CoCuSn4 (P4/mmm) | HSE03 | unit cell volume: 123.5 Å³ | number of atoms in the cell: 6